Calculated properties

## SrSn2P2 (R-3m)
DFT-HSE06 results
calculated E_gap: 0.10 eV

## C14H26CoO6 (P-1)
r2SCAN+rVV10 results
calculated E_gap: 1.64 eV

## Eu2Cu(SO4)2(OH)4 (P21/c)
r2SCAN+U results
calculated smallest valence-to-conduction band separation at the same k-point: 0.09 eV

## VPd5Pt4 (C2/m)
DFT-r2SCAN results
net magnetic moment μ: 0.00 μ_B/atom

## Zr3Al (Pm-3m)
revPBE+D3 results
bulk elastic modulus: 109 GPa

## Cd2Ge2AsP3 (C2)
r2SCAN+rVV10 results
G-modulus: 37 GPa
Young's modulus E: 94 GPa

## Sc4Rh3Ge (Pmmm)
DFT-r2SCAN results
ε_2^inter(0.5 eV): 92
ε_2^inter(0.75 eV): 51
ε_2^inter(1 eV): 38
ε_2^inter(1.25 eV): 32
ε_2^inter(1.5 eV): 19
ε_2^inter(2 eV): 9.7

## Co2PtAl3 (P4/mmm)
DFT-r2SCAN results
remark: metallic, and in good metals electrons carry most of the heat
B/G: 1.89
speed of longitudinal sound waves: 6.02 km s⁻¹
transverse elastic wave velocity v_t: 3.35 km s⁻¹
v_m: 3.73 km s⁻¹
characteristic Debye temperature Θ: 479 K
minimum lattice thermal conductivity κ_min: 1.3 W/mK

## BaPdCdGa (R3m), using the BaPdInGa cell parameters
DFT-HSE06 results
lowest optical phonon frequency at Γ (imaginary shown as negative): 56.69 cm-1

## Y5SbAs4 (Immm), on the lattice of Sc5SbAs4
SevenNet-0 (machine-learned potential) results
lowest optical phonon frequency at Γ (imaginary shown as negative): 51.40 cm-1

## Y3Se2S2 (C2/m)
DFT-r2SCAN results
λ⟨ω²⟩ (r2SCAN, with any SOC correction): 111 meV²
ω_log (r2SCAN, with any SOC correction): 17.0 meV

## HgZnO2 (R3m)
r2SCAN+D3(BJ)-ATM results
formation energy from the elements: -0.89 eV/atom

## K2Al2O(OH)6 (Aea2)
DFT-r2SCAN results
C11: 65.1 GPa
C12: 12.6 GPa
C13: 15.2 GPa
C22: 89.0 GPa
C23: 17.9 GPa
C33: 62.7 GPa

## MgAl2O4(100) [Fd-3m] grown on CaMg2Sb2(0001) [P-3m1]
r2SCAN+rVV10 results
shortest distance across the interface: 1.92 Å

## V3CrIr4 (Cmmm)
DFT-r2SCAN results
G-modulus: 130 GPa
Young's modulus E: 334 GPa
Poisson coefficient: 0.29
volumetric mass density: 14.8 g/cm³
K: 260 GPa
A_U: 0.97

## Ca2Pt4GeSi3 (P-4m2)
DFT-r2SCAN results
Ge NQCC (absolute value): 36.9 MHz
highest ν_NQR(Ge): 6.15 MHz